Calculated properties

At the r2SCAN+rVV10 level, Ti<sub>3</sub>Nb<sub>4</sub>C (C2/m) shows a unit-cell volume of 254.7 Å³, a number of formula units Z of 2 and a volume per atom of 15.92 Å³.
According to r2SCAN, PbCdSn2S4 (C2/m) has a unit-cell volume of 392.3 Å³ and a number of formula units Z of 2.
According to PET-MAD-S 1.6+D3(BJ) (machine-learned potential), Na₂CsScF₆ (I4/m) has a cell volume (20 atoms) of 362.7 Å³.
According to CHGNet 0.3.0 (machine-learned potential), brookite TiO2 (Pbca) has a conventional cell volume (24 atoms) of 265.1 Å³ and a volume per atom of 11.05 Å³.
At the PBEsol level, Ni<sub>3</sub>Fe<sub>5</sub> (Cmmm) shows a cell volume V of 173.5 Å³, a number of formula units Z of 2 and a volume per atom of 10.85 Å³.
At the r2SCAN+rVV10 level, Cs<sub>2</sub>CrCl<sub>6</sub> (Fm-3m) shows a conventional cell volume of 1028 Å³ and a number of formula units Z of 4.
According to PBEsol, alpha-Zr has a volume of the conventional unit cell (2 atoms) of 44.92 Å³.
At the PET-MAD-S 1.6 (machine-learned potential) level, HfTiCN (Pmn2<sub>1</sub>) shows a cell volume V of 92.52 Å³ and a number of formula units Z of 2.
At the MACE-MPA-0 (machine-learned potential) level, SrPbCu4O4 (I-4m2) shows a volume of the unit cell of 307.1 Å³ and a number of formula units Z of 2.
According to r2SCAN, Sb<sub>3</sub>Al<sub>5</sub>PAs<sub>7</sub> (R3m) has a unit cell volume (hexagonal axes) of 1266 Å³ and a number of atoms in the cell of 48.
According to r2SCAN+D3(BJ), Nb3VO10 (Pm) has a unit cell volume of 188.5 Å³ and a number of formula units Z of 1.
At the r2SCAN+rVV10 level, K5AuO2Te (P4/mmm) shows a cell volume of 261.5 Å³ and a number of atoms in the cell of 9.